{"formula": "CeFe8Ni4", "sg": "I4/mmm", "xc": "r²SCAN", "unit cell volume [Å³]": 337.0, "number of formula units Z": 2}
{"formula": "In2Te5", "sg": "I4/m", "xc": "r²SCAN", "unit cell volume (Z = 2) [Å³]": 505.5}
{"formula": "GdMgAu2", "sg": "P6_3/mmc", "xc": "PBE", "conventional cell volume [Å³]": 176.0, "number of formula units Z": 2}
{"formula": "antifluorite Be2C", "xc": "LAK", "cell volume V [Å³]": 80.60, "number of atoms in the cell": 12}